r2SCAN meta-GGA predicts that Sr2InSnO6 (P21/c) has a net magnetic moment of 0.10 μB/atom.